DFT results

compound  space group  case  functional  remark  result
chalcopyrite AlGaAs2  -  V(As)  r2SCAN with HSE06 band edges  further charges may be stable  E_ZPL (electron capture, initial charge +1) 1.04 eV; reorganisation energy λ for electron capture by a centre of charge +1 0.45 eV; avg. phonon energy (e⁻ capture at q = +1) 16 meV; lower bound on the electron–phonon coupling strength (Huang–Rhys S) for electron capture at defect charge +1 27.7; classical nonradiative multiphonon (NMP) barrier for electron capture in charge state +1 0.20 eV; luminescence peak if a centre of charge +1 captures an electron radiatively 0.59 eV
CuPt6Fe5  No. 65  -  r2SCAN with spin–orbit coupling  -  μ_orb of Cu (spins ∥ c) 0.001 Bohr magnetons
In2VF4  Pbam  -  r2SCAN+U  -  net magnetization 0.0 μ_B/atom
HfCs2At6  No. 225  -  r2SCAN+rVV10  -  E_above_hull 0.0 meV atom⁻¹; density ρ 6.77 g/cm³; formation enthalpy with spin-orbit coupling -1.076 eV atom⁻¹
RbIBr4  No. 15  -  HSE06  -  calculated electronic band gap 2.9 eV
Ir3NbTi4  No. 47  -  r2SCAN  -  ρλ figure of merit along the worst transport axis 29.4 ×10⁻¹⁶ Ω m²
CrMgCa2N4  No. 31  -  r2SCAN  -  εs 12
Bi8In3IrTa3SbO28  P1  -  HSE06  -  mean atomic volume 14 Å³ per atom